When La4O4Se3 (space group Amm2, no. 38) (T = 600 K) is calculated with r²SCAN, the a-axis lattice thermal conductivity is 2.5 W/(m·K), the LTC along the b-axis is 3.0 W/(m·K) and the lattice thermal conductivity along the c axis is 1.3 W/(m·K).
When AlBiGaSe4 (space group P4/nnc, no. 126) (T = 600 K) is calculated with r2SCAN+rVV10, the a-axis lattice thermal conductivity is 1.2 W/(m·K), the LTC along the b-axis is 1.2 W/(m·K) and the lattice thermal conductivity along the c axis is 2.3 W/(m·K).
When LaMg2N4Nb (space group Pmn21, no. 31) (T = 300 K) is calculated with r²SCAN, the κ_ph is 8.7 W/(m·K), the phonon thermal conductivity of the isotopically pure crystal is 8.8 W/(m·K), the phonon thermal conductivity for a grain size of 100 nm is 4.4 W/(m·K), the phononic thermal diffusivity is 4.1 mm²/s, the C_V per unit volume is 2.09 MJ/(m³ K) and the anharmonic phonon linewidth as a percentage of phonon frequency (weighted by heat capacity) is 1.2.
We ran r²SCAN on Au2O3 (space group Fdd2) (at 600 K) and found that its κ_ph is 15 W/(m·K), its phonon thermal conductivity of the isotopically pure crystal is 16 W/(m·K), its phonon thermal conductivity for a grain size of 100 nm is 8.7 W/(m·K), its phononic thermal diffusivity is 5.3 mm²/s, its C_V per unit volume is 2.90 MJ/(m³ K) and its anharmonic phonon linewidth as a percentage of phonon frequency (weighted by heat capacity) is 1.6.
When BiLaO3 (space group R-3, no. 148) (T = 300 K) is calculated with r²SCAN, the a-axis lattice thermal conductivity is 2.2 W/(m·K), the LTC along the b-axis is 2.2 W/(m·K) and the lattice thermal conductivity along the c axis is 2.0 W/(m·K).
We ran r²SCAN on Ga2GeLi2S6 (space group Fdd2, no. 43) (T = 300 K) and found that its κ_ph is 1.2 W/(m·K), its phonon thermal conductivity of the isotopically pure crystal is 1.2 W/(m·K), its phonon thermal conductivity for a grain size of 100 nm is 1.0 W/(m·K), its phononic thermal diffusivity is 0.73 mm²/s, its C_V per unit volume is 1.69 MJ/(m³ K) and its anharmonic phonon linewidth as a percentage of phonon frequency (weighted by heat capacity) is 4.8.
We ran r²SCAN on monoclinic AlNbO4 (T = 600 K) and found that its a-axis lattice thermal conductivity is 4.9 W/(m·K), its LTC along the b-axis is 6.8 W/(m·K) and its lattice thermal conductivity along the c axis is 5.5 W/(m·K).
We ran r²SCAN on MgP2 (space group Pna21, no. 33) (T = 300 K) and found that its κ_ph is 13 W/(m·K), its phonon thermal conductivity of the isotopically pure crystal is 13 W/(m·K), its phonon thermal conductivity for a grain size of 100 nm is 5.7 W/(m·K), its phononic thermal diffusivity is 8.2 mm²/s, its C_V per unit volume is 1.53 MJ/(m³ K) and its anharmonic phonon linewidth as a percentage of phonon frequency (weighted by heat capacity) is 0.92.
We ran r²SCAN on KS8V5 (space group Cm, no. 8) (T = 600 K) and found that its κ_ph is 1.9 W/(m·K), its phonon thermal conductivity of the isotopically pure crystal is 1.9 W/(m·K), its phonon thermal conductivity for a grain size of 100 nm is 1.6 W/(m·K), its phononic thermal diffusivity is 0.86 mm²/s, its C_V per unit volume is 2.20 MJ/(m³ K) and its anharmonic phonon linewidth as a percentage of phonon frequency (weighted by heat capacity) is 3.4.
When HfNF (space group P21/c) (at 300 K) is calculated with r²SCAN, the a-axis lattice thermal conductivity is 3.6 W/(m·K), the LTC along the b-axis is 6.5 W/(m·K) and the lattice thermal conductivity along the c axis is 8.1 W/(m·K).
We ran r²SCAN on ordered Ga0.25Al0.75P (space group P-43m, no. 215) (T = 300 K) and found that its κ_ph is 49 W/(m·K), its phonon thermal conductivity of the isotopically pure crystal is 50 W/(m·K), its phonon thermal conductivity for a grain size of 100 nm is 18 W/(m·K), its phononic thermal diffusivity is 29 mm²/s, its C_V per unit volume is 1.68 MJ/(m³ K) and its anharmonic phonon linewidth as a percentage of phonon frequency (weighted by heat capacity) is 0.36.
We ran r²SCAN on Ca6GaN5 (space group P63/mcm) (at 600 K) and found that its a-axis lattice thermal conductivity is 1.9 W/(m·K), its LTC along the b-axis is 1.9 W/(m·K) and its lattice thermal conductivity along the c axis is 2.1 W/(m·K).
When ErO4Ta (space group C2/c, no. 15) (T = 300 K) is calculated with r²SCAN, the κ_ph is 6.0 W/(m·K), the phonon thermal conductivity of the isotopically pure crystal is 6.0 W/(m·K), the phonon thermal conductivity for a grain size of 100 nm is 4.3 W/(m·K), the phononic thermal diffusivity is 2.3 mm²/s, the C_V per unit volume is 2.63 MJ/(m³ K) and the anharmonic phonon linewidth as a percentage of phonon frequency (weighted by heat capacity) is 2.2.
We ran r²SCAN on 8H perovskite Ba4NaO12Ru3 (T = 600 K) and found that its κ_ph is 1.2 W/(m·K), its phonon thermal conductivity of the isotopically pure crystal is 1.2 W/(m·K), its phonon thermal conductivity for a grain size of 100 nm is 1.1 W/(m·K), its phononic thermal diffusivity is 0.42 mm²/s, its C_V per unit volume is 2.78 MJ/(m³ K) and its anharmonic phonon linewidth as a percentage of phonon frequency (weighted by heat capacity) is 5.5.
When CuO3Y (space group Pbcm, no. 57) (T = 300 K) is calculated with r²SCAN, the a-axis lattice thermal conductivity is 8.7 W/(m·K), the LTC along the b-axis is 8.2 W/(m·K) and the lattice thermal conductivity along the c axis is 14 W/(m·K).
When CaO5Sn2 (space group Cmcm, no. 63) (T = 600 K) is calculated with r²SCAN, the a-axis lattice thermal conductivity is 2.9 W/(m·K), the LTC along the b-axis is 2.1 W/(m·K) and the lattice thermal conductivity along the c axis is 2.4 W/(m·K).
When Au2BaSe4Si (space group I222, no. 23) (T = 300 K) is calculated with r2SCAN+rVV10, the a-axis lattice thermal conductivity is 1.6 W/(m·K), the LTC along the b-axis is 0.51 W/(m·K) and the lattice thermal conductivity along the c axis is 1.1 W/(m·K).
We ran r2SCAN+rVV10 on NiPt2Se6 (space group C2/m, no. 12) (T = 300 K) and found that its κ_ph is 27 W/(m·K), its phonon thermal conductivity of the isotopically pure crystal is 28 W/(m·K), its phonon thermal conductivity for a grain size of 100 nm is 11 W/(m·K), its phononic thermal diffusivity is 15 mm²/s, its C_V per unit volume is 1.80 MJ/(m³ K) and its anharmonic phonon linewidth as a percentage of phonon frequency (weighted by heat capacity) is 0.47.
When CoInO6Sr3 (space group R-3c, no. 167) (T = 600 K) is calculated with r2SCAN+U, the κ_ph is 3.5 W/(m·K), the phonon thermal conductivity of the isotopically pure crystal is 3.5 W/(m·K), the phonon thermal conductivity for a grain size of 100 nm is 2.8 W/(m·K), the phononic thermal diffusivity is 1.2 mm²/s, the C_V per unit volume is 2.94 MJ/(m³ K) and the anharmonic phonon linewidth as a percentage of phonon frequency (weighted by heat capacity) is 3.7.
We ran r²SCAN on CuGa5S8 (space group P-42m, no. 111) (T = 300 K) and found that its κ_ph is 9.6 W/(m·K), its phonon thermal conductivity of the isotopically pure crystal is 9.7 W/(m·K), its phonon thermal conductivity for a grain size of 100 nm is 4.3 W/(m·K), its phononic thermal diffusivity is 5.4 mm²/s, its C_V per unit volume is 1.79 MJ/(m³ K) and its anharmonic phonon linewidth as a percentage of phonon frequency (weighted by heat capacity) is 1.0.
We ran r2SCAN+rVV10 on PtTe (space group R-3m, no. 166) (T = 600 K) (remark: metallic, and in good metals electrons carry most of the heat; by r2SCAN, their part is 55 W/(m K) at 300 K; the lattice part leaves out scattering by electrons, so may be too high) and found that its a-axis lattice thermal conductivity is 5.5 W/(m·K), its LTC along the b-axis is 5.5 W/(m·K) and its lattice thermal conductivity along the c axis is 1.6 W/(m·K).
When Al2Ge2O8Sr (space group P-3, no. 147) (T = 300 K) is calculated with r²SCAN, the a-axis lattice thermal conductivity is 5.1 W/(m·K), the LTC along the b-axis is 5.1 W/(m·K) and the lattice thermal conductivity along the c axis is 4.0 W/(m·K).
When Ba4Cu2O7 (space group P21/c, no. 14) (T = 600 K) is calculated with r²SCAN, the a-axis lattice thermal conductivity is 2.1 W/(m·K), the LTC along the b-axis is 1.9 W/(m·K) and the lattice thermal conductivity along the c axis is 2.0 W/(m·K).
When AlAuS2 (space group R-3m, no. 166) (T = 600 K) is calculated with r²SCAN, the a-axis lattice thermal conductivity is 6.3 W/(m·K), the LTC along the b-axis is 6.3 W/(m·K) and the lattice thermal conductivity along the c axis is 8.3 W/(m·K).